AlAs<sub>2</sub>In (space group #160), Ce<sub>In</sub>, in the growth that favours it most; r2SCAN+rVV10 with HSE06 band edges; formation energy for E<sub>F</sub> in the middle of the band gap: 2.47 eV
Ba<sub>3</sub>Cr<sub>7</sub>La<sub>7</sub>O<sub>30</sub>Ti<sub>3</sub> (space group #1); HSE06 hybrid DFT; maximum absolute site-projected moment within Cr spheres: 2.41 μB
monoclinic BiGaIr2S6 (bismuth gallium iridium sulfide) (space group P21/m), Ga-site Mg, in the growth that favours it most; r2SCAN with HSE06 band edges; formation energy at the VBM for charge state 0: 1.41 eV; formation energy at the VBM for charge state -1: 1.45 eV
Cr<sub>2</sub>FeS<sub>3</sub>Se (space group #8); r2SCAN+U and HSE06; single-crystal elastic constant C11: 106 GPa; single-crystal elastic constant C12: 34.6 GPa; single-crystal elastic constant C13: 50.8 GPa; single-crystal elastic constant C22: 157 GPa; single-crystal elastic constant C23: 50.5 GPa; single-crystal elastic constant C33: 125 GPa
Ga3AlPN3 (space group Pm); HISS; cell volume per atom: 12.8 Å³/atom
NdPt<sub>5</sub> (space group #191); r2SCAN meta-GGA; highest lattice vibrational frequency: 243 cm-1; phonon band center: 113 cm-1; Debye temperature from the mean lattice vibrational frequency: 216 K; maximum phonon gap: 0 cm-1; vibrational energy at 0 K: 20.9 meV/atom; specific heat at constant volume at 298 K: 0.130 J/g·K
AgInSTe (space group #24); MS2; calculated minimum direct band gap: 0.480 eV
CaPbZn (space group #194); r2SCAN meta-GGA; avg. Bader charge (Ca): 1.41 e; avg. Bader charge (Zn): -0.15 e; avg. Bader charge (Pb): -1.26 e
Hf<sub>3</sub>Sc<sub>2</sub>Si<sub>4</sub> (space group #14); r2SCAN meta-GGA; plasma energy: 2.33 eV; root-mean-square Fermi velocity: 2.56 ×10⁵ m/s; ρ<sub>0λ</sub> product: 24.6 ×10⁻¹⁶ Ω m²; lowest Drude plasma frequency: 2.16 eV; max. plasma freq.: 2.47 eV; product of resistivity and electron mean free path along the most favourable axis: 22.5 ×10⁻¹⁶ Ω m²
amorphous Si38Ti38Hf24 oxide; r2SCAN with HSE06's shift (remark: a learned potential made the glass); calculated Tauc band gap: 4.440 eV; refractive index n at λ = 633 nm: 1.956
FeNi9Si2 (space group P4/mmm); r2SCAN meta-GGA; ε″ (interband, 3 eV): 11; ε″ (interband, 5 eV): 6.4
BaIrPtSi<sub>2</sub> (space group #119); SCAN (remark: doubtful: it includes the strain energy of another functional's geometry); formation energy from the elements: -0.89 eV/atom
In3AsP2 (space group Cc), P vacancy, site 4a at 0.38 0.42 0.13, in the growth that favours it most; r2SCAN+rVV10 with HSE06 band edges (remark: further charges may be stable); formation energy at the VBM for charge state +3: 1.43 eV; formation energy at the VBM for charge state +2: 1.77 eV; formation energy at the VBM for charge state +1: 1.32 eV; formation energy at the VBM for charge state 0: 2.10 eV; formation energy at the VBM for charge state -1: 2.79 eV; formation energy at the VBM for charge state -2: 4.34 eV
InPSr (space group #62), (100) facet, 7.4 Å film; DFT-LDA (remark: doubtful); vacuum work function: 3.67 eV
BaO<sub>5</sub>Ti<sub>2</sub> (space group #5); HSE06 hybrid DFT; static dielectric constant ε<sub>0</sub>: 35.3 [lab value: static permittivity = 200 (ceramic, 293 K, at 1 MHz)]
MoSb<sub>2</sub>Y<sub>6</sub> (space group #189); r2SCAN+rVV10; abs(C<sub>Q</sub>) for Sb: 6.59 MHz; highest pure quadrupole resonance frequency of antimony: 1.98 MHz